DFT results

Calculations on K2MoBr5I (space group I4mm) with DFT-PBEsol yield a unit cell volume (18 atoms) of 569.7 Å³.
With optB88-vdW, we obtain for K2TaNbO6 (space group P4/mmm) a unit cell volume of 129.4 Å³, a number of atoms in the cell of 10 and a volume per atom of 12.94 Å³.
With DFT-PBE, we obtain for rock salt LuS a volume of the unit cell of 156.1 Å³, a number of atoms in the cell of 8 and a volume per atom of 19.51 Å³.
With Stillinger-Weber (force field), we obtain for Zn3S2Te (space group Imm2) a cell volume (12 atoms) of 273.8 Å³ and a volume per atom of 22.82 Å³.
Calculations on Au3TaSeTe3 (space group R3m) with vdW-DF3-opt1 yield a cell volume (hexagonal axes) of 702.2 Å³ and a number of atoms in the cell of 24.
With DFT-r2SCAN, we obtain for In3GaAs2SbP (space group C2) a volume of the unit cell of 888.6 Å³, a number of formula units Z of 4 and a volume per atom of 27.77 Å³.
Calculations on Sr2SiO4 (space group I4/mmm) with DFT-PBE yield a unit cell volume (Z = 2) of 172.6 Å³ and a volume per atom of 12.33 Å³.
Calculations on InNbF8 (space group P422) with r2SCAN+rVV10 yield a conventional cell volume of 118.0 Å³, a number of atoms in the cell of 10 and a volume per atom of 11.80 Å³.
Calculations on Sr2TiO3F2 (space group P4/nmm) with r2SCAN+D3(BJ) yield a volume of the conventional unit cell of 221.4 Å³, a number of formula units Z of 2 and a volume per atom of 13.84 Å³.
Calculations on BaZnO2 (space group P3_121) with DFT-r2SCAN yield a cell volume V of 202.0 Å³ and a number of atoms in the cell of 12.
Calculations on SbOF (space group Pna2_1) with PBE+D3(BJ) (remark: doubtful) yield a volume of the unit cell of 203.0 Å³ and a number of atoms in the cell of 12.
Calculations on Co2GeO5 (space group P-1) with r2SCAN+U yield a cell volume V of 305.6 Å³ and a number of formula units Z of 4.